When α-tantalum hemicarbide is calculated with r2SCAN+rVV10, the net moment is 0.00 μB/formula unit. When Cu7La4Sr3O21 (space group R3, no. 146) is calculated with r2SCAN, the total magnetization per formula unit is 0.00 μB. When Ba2RhNbSe6 (space group P-3m1) is calculated with r2SCAN+rVV10, the total spin moment is 0.00 μB/formula unit. When FeTa2Te6 (space group C2/m) is calculated with r2SCAN+rVV10, the total magnetic moment is 1.79 μB/formula unit.